{"formula": "C19H14IN", "sg": "P-1", "xc": "HSE", "theoretical band gap [eV]": 3.02}
{"formula": "ordered Y2BiAs0.5P0.5", "sg": "P2/m, #10", "xc": "r2SCAN+rVV10", "reflectance (450 nm) [%]": 38, "reflectance (550 nm) [%]": 33, "reflectance (633 nm) [%]": 34, "reflectance (650 nm) [%]": 35}
{"formula": "La2Ni3Ge", "sg": "P-6m2, #187", "xc": "r²SCAN", "lowest optical phonon at the zone centre (negative if imaginary) [cm⁻¹]": 73.72}
{"formula": "Ag7TaS6", "sg": "Pc", "case": "Sr on Ag's site, site 2a at 0.83 0.34 0.57, in the growth that favours it most", "xc": "r2SCAN with HSE06 band edges", "formation energy with Fermi level in mid gap [eV]": 0.60}
{"formula": "BiO(IO3)", "sg": "Pca21, #29", "case": "point defect Li_{i}, in equilibrium with the phases into which the crystal would decompose", "xc": "r2SCAN+rVV10 with HSE06 band edges", "remark": "further charges may be stable", "formation energy with Fermi level in mid gap [eV]": 1.45}
{"formula": "La2PdZn3", "sg": "Fmmm, #69", "xc": "r²SCAN", "absorption of a small sphere in water (400 to 700 nm) [μm²/μm³]": 29, "absorption of a small sphere in water (700 to 1350 nm) [μm²/μm³]": 3.8}
{"formula": "Mg16PtAl12", "sg": "Cm, #8", "xc": "r²SCAN", "theoretical band gap with spin-orbit coupling [eV]": 0.00}
{"formula": "Sr2GdRuO6", "sg": "I4/m, #87", "xc": "r²SCAN", "quadrupole coupling size (Gd) [MHz]": 13.0, "highest NQR line (Gd) [MHz]": 6.51, "field gradient Vzz (Ru) [×10²¹ V/m²]": 1.51, "field gradient's asymmetry (Ru)": 0.00, "quadrupole coupling size (Ru) [MHz]": 16.8, "highest NQR line (Ru) [MHz]": 5.03}
{"formula": "MnCo3B4", "sg": "Pm, #6", "xc": "r²SCAN", "field gradient Vzz (Mn) [×10²¹ V/m²]": -2.30, "field gradient's asymmetry (Mn)": 0.06, "quadrupole coupling size (Mn) [MHz]": 18.3, "highest NQR line (Mn) [MHz]": 5.50}
{"formula": "PtPd2Ge4", "sg": "R-3m, #166", "case": "(11-20) slab, 3.9 Å film", "xc": "HSE", "remark": "doubtful: it includes the strain energy of another functional's geometry", "surface energy [J/m²]": 0.92}
{"formula": "Ru3IrCu2Al6", "sg": "P4/mmm, #123", "case": "point defect Vac_{Ir}⁰, 48-atom cell", "xc": "r²SCAN", "mean outward shift of the defect site's first shell of neighbours [Å]": -0.121, "largest shift of a host atom [Å]": 0.121}
{"formula": "NaCoPO4", "sg": "P21/c, #14", "xc": "r2SCAN+U", "mean Bader charge (Na) [e]": 0.89, "mean Bader charge (Co) [e]": 1.43, "mean Bader charge (P) [e]": 3.87, "mean Bader charge (O) [e]": -1.55}
{"formula": "SrRuO4", "sg": "I41/a, #88", "xc": "HSE", "electronic permittivity": 3.82, "refractive index": 1.96, "birefringence": 0.005, "reflectance below the gap": 0.105, "electronic polarisability [Å³ per formula unit]": 10.1}
{"formula": "ordered In0.2Al0.8P0.6As0.4", "sg": "I-4m2, #119", "xc": "GFN1-xTB (tight binding)", "remark": "without LO-TO splitting", "highest zone-center phonon [cm⁻¹]": 402}
{"formula": "Ba2Au6Sn3", "sg": "P-62m, #189", "xc": "r²SCAN", "states at the Fermi level [per eV per atom]": 0.43}
{"formula": "NiPd3Te2", "sg": "Ibam, #72", "xc": "r²SCAN", "resistivity times mean free path along worst axis [×10⁻¹⁶ Ω m²]": 19.4}